Compound, Symmetry, Method, Remark, Result
"crystalline Hf3Al/a-ZrO2 stack, with 7 O/nm² at the interface", -, r2SCAN, a learned potential made the glass, work function of the parted electrode 3.915 eV; unrelaxed work of separation 3.570 J/m²
SrCaMgSbP, Cmc21, r2SCAN+SOC, "The undoped crystal's own electrons and holes change the coefficient by 10 μV/K or more up to 10¹⁸ per cm³ at 900 K, and the second set's often at heavier doping and lower temperature too. Those values hang on the gap, and on giving electrons and holes the same relaxation time. r2SCAN usually makes a gap too narrow. HSE06 gives these bands a gap of 1.39 eV", "undoped Seebeck coefficient (a, 600 K) -297 μV/K; undoped Seebeck coefficient (a, 900 K) -205 μV/K; undoped Seebeck coefficient (b, 600 K) -490 μV/K; undoped Seebeck coefficient (b, 900 K) -353 μV/K; undoped Seebeck coefficient (c, 600 K) -252 μV/K; undoped Seebeck coefficient (c, 900 K) -195 μV/K"